Computed values

r2SCAN+rVV10 run on amorphous Si61Ca20La19 oxide (remark: a learned potential made the glass) finished: high-frequency relative permittivity (ε_∞) = 2.80, static dielectric constant ε_0 = 9.45
r2SCAN+rVV10 run on 66.7SiO2-25.8GeO2-7.5B2O3 glass (mol%) (remark: a learned potential made the glass) finished: high-frequency relative permittivity (ε_∞) = 2.28, static dielectric constant ε_0 = 4.27
r2SCAN+rVV10 run on amorphous Al48Hf33Ti19 oxide (remark: a learned potential made the glass) finished: high-frequency relative permittivity (ε_∞) = 3.89, static dielectric constant ε_0 = 15.6
r2SCAN+rVV10 run on 61.3Al2O3-38.7ZrO2 glass (mol%) (remark: a learned potential made the glass) finished: high-frequency relative permittivity (ε_∞) = 3.29, static dielectric constant ε_0 = 11.9
r2SCAN+rVV10 run on 57SiO2-43CaO glass (mol%) (remark: a learned potential made the glass) finished: high-frequency relative permittivity (ε_∞) = 2.59, static dielectric constant ε_0 = 8.08
r2SCAN+rVV10 run on amorphous Ge29Si21Te42Se8 (remark: a learned potential made the glass) finished: high-frequency relative permittivity (ε_∞) = 12.7, static dielectric constant ε_0 = 18.5
r2SCAN+rVV10 run on As31Si13Se56 glass (remark: a learned potential made the glass) finished: high-frequency relative permittivity (ε_∞) = 6.49, static dielectric constant ε_0 = 8.31
r2SCAN+rVV10 run on 49TiO2-18.7Nb2O5-21.9SiO2-10.3Al2O3 glass (mol%) (remark: a learned potential made the glass) finished: high-frequency relative permittivity (ε_∞) = 4.06, static dielectric constant ε_0 = 17.4
r2SCAN+rVV10 run on 63ZrO2-31SiO2-6HfO2 glass (mol%) (remark: a learned potential made the glass) finished: high-frequency relative permittivity (ε_∞) = 3.75, static dielectric constant ε_0 = 15.3
r2SCAN+rVV10 run on amorphous Si95P5 oxide (remark: a learned potential made the glass) finished: high-frequency relative permittivity (ε_∞) = 2.16, static dielectric constant ε_0 = 3.91
r2SCAN+rVV10 run on B0.5Si0.5O1.065N0.457 glass (remark: a learned potential made the glass; the cells have voids) finished: high-frequency relative permittivity (ε_∞) = 2.49, static dielectric constant ε_0 = 4.24
r2SCAN+rVV10 run on amorphous Ta60Ba40 oxide (remark: a learned potential made the glass) finished: high-frequency relative permittivity (ε_∞) = 3.57, static dielectric constant ε_0 = 14.7
r2SCAN+rVV10 run on Al0.83Hf0.17O0.744N0.561 glass (remark: a learned potential made the glass) finished: high-frequency relative permittivity (ε_∞) = 3.84, static dielectric constant ε_0 = 11.6
r2SCAN+rVV10 run on 50PbO-50TeO2 glass (mol%) (remark: a learned potential made the glass) finished: high-frequency relative permittivity (ε_∞) = 4.69, static dielectric constant ε_0 = 22.7
r2SCAN+rVV10 run on amorphous B42C41Si10H7 at 2.721 g/cm³ (remark: a learned potential made the glass; the glass is under strong stress) finished: high-frequency relative permittivity (ε_∞) = 9.18, static dielectric constant ε_0 = 14.2
r2SCAN+rVV10 run on 50.4Ta2O5-49.6HfO2 glass (mol%) (remark: a learned potential made the glass) finished: high-frequency relative permittivity (ε_∞) = 4.28, static dielectric constant ε_0 = 19.2